First-principles data

compound	space group	functional	electronic density of states N(EF) with SO coupling [per eV per atom]
BaAu₂ZnIn	I-4m2	r²SCAN	0.50